Simulation summary

Q: What does r2SCAN give for tetragonal AuMo<sub>2</sub>Nb<sub>3</sub> [P4/mmm, no. 123]?
A: The bare conduction-electron plasma energy E<sub>p</sub> is 4.54 eV, the lowest principal unscreened plasma frequency is 4.30 eV, the lowest-energy plasmon is 11.94 eV, the −Re(ε)/Im(ε) at a wavelength of 633 nm is 0.18, the solar absorptance of an opaque sample is 37 % and the luminous transmittance of a 10 nm thick film is 14 %.

Q: What does r2SCAN give for PrMgSn [I4/mmm]?
A: The nearest-neighbour Mg–Sn distance is 3.13 Å and the nearest-neighbour Pr–Sn distance is 3.25 Å.

Q: What does HSE06 give for monoclinic RhCu<sub>2</sub>Br<sub>6</sub> [C2/m, no. 12]?
A: The computed energy gap is 0.00 eV.

Q: What does r²SCAN+U give for trigonal Na<sub>2</sub>NiSe<sub>2</sub>O<sub>6</sub> [P-3, no. 147]?
A: The electron DOS effective mass is 7.9 m_e, the conduction band effective density of states N<sub>c</sub> at 300 K is 5.6e+20 cm^-3, the E(next same-spin CB) − E(lowest CB) is 0.08 eV, the valence-band hole effective mass is 4.1 m_e, the effective hole mass for density of states calculations is 5.6 m_e and the hole effective density of states (Nv) at 300 K is 3.4e+20 cm^-3.